Q: What does r2SCAN+rVV10 give for Sb2S3 (100) [Pnma] on top of InP (100) [F-43m]?
A: The interface dipole barrier is -0.305 eV.

Q: What does SevenNet-l3i5+D3(BJ) (machine-learned potential) give for ScSbS2F2 [Pmn21]?
A: The lowest ω_opt(Γ) (< 0 if imaginary) is 37.28 1/cm.

Task: estimate the DFT-r2SCAN result for a tetragonal intermetallic Mn3CoAl4(1 0 0) slab [P4/mmm] (half a layer of Al termination above Mn3Co).
Answer: electron work function 4.12 eV

Q: What does DFT-HSE06 give for triclinic C9H13Cl2CoNS2 [P-1]?
A: The calculated min. direct gap is 3.55 eV.

Q: What does DFT-r2SCAN give for cubic ThRu3C (thorium ruthenium carbide) [Pm-3m]?
A: The electronic density of states at the Fermi level N(EF) is 0.38 per eV per atom.

Task: estimate the DFT-r2SCAN result for recoil-free γ-ray resonance absorption by ruthenium-99 in tetragonal intermetallic SrRu4Sn6 [I-42m].
Answer: isomer shift (IS) at the Ru site relative to Ru metal -0.51 mm/s, e²qQ for Ru 0.40 mm/s, Ru-site Vzz 5.19 ×10²¹ V/m² and Ru-site field-gradient asymmetry parameter 0.00

Task: estimate the N12 result for tetragonal intermetallic ZrTiZn [I4mm].
Answer: lowest ω_opt(Γ) (< 0 if imaginary) 164.7 1/cm

Task: estimate the DFT-r2SCAN result for chalcopyrite BeSnAs2 (at 300 K).
Answer: median mean free path Λ of thermal energy carriers 230 nm, median heat-carrier speed 2.4 km/s and median phonon scattering time for heat-carrying modes 94 ps

Q: What does r2SCAN+rVV10 give for C22H18Cr2HgO10 [P-1]?
A: The electron band mass is 8.10 m_e.

Task: estimate the r2SCAN+rVV10 result for Ta2Se (001) [P4/nmm] on top of GaSe (0001) [P63/mmc] (remark: this method failed a lab check: work of separation).
Answer: work of separation (WoS) 0.36 J/m2

Q: What does HSE06 + spin-orbit coupling give for holes in suredaite (PbSnS3)?
A: The absolute Seebeck coefficient S(T = 300 K) at doping level N = 1e+18 cm⁻³ is 520 μV/K, the absolute Seebeck coefficient S(T = 300 K) at doping level N = 1e+19 cm⁻³ is 324 μV/K, the absolute Seebeck coefficient S(T = 300 K) at doping level N = 1e+20 cm⁻³ is 140 μV/K and the absolute Seebeck coefficient S(T = 300 K) at doping level N = 1e+21 cm⁻³ is 21 μV/K.

Task: estimate the DFT-r2SCAN result for ZrNiSi2 [Immm].
Answer: bare conduction-electron plasma energy Ep 2.50 eV, minimum principal-axis bare plasma energy ħω_p,min 2.00 eV, energy of the lowest plasmon mode 19.19 eV, fraction of incident sunlight absorbed by an opaque specimen 46 %, luminous transmittance of a 10 nm thick film 23 % and spectral extent of optical hyperbolicity 0.00 eV